First-principles data

The Sn(Si) defect in SiO2 glass was studied in hybrid DFT (HSE06) (remark: this method missed its lab check; a learned potential made the glass; HSE06 spreads holes too much in silica; often inside a band), where its standard deviation over sites of the vertical charge transition level above the VBM, charge -1 to -2 equals 0.14 eV.

Within r2SCAN+U, trigonal CsV(SO4)2 [P-3] is found to have an rms vibrational amplitude of cesium along a single axis at T = 298 K of 0.150 angstrom, an rms vibrational amplitude of vanadium along a single axis at T = 298 K of 0.093 angstrom, an rms vibrational amplitude of sulfur along a single axis at T = 298 K of 0.095 angstrom and an rms vibrational amplitude of oxygen along a single axis at T = 298 K of 0.122 angstrom.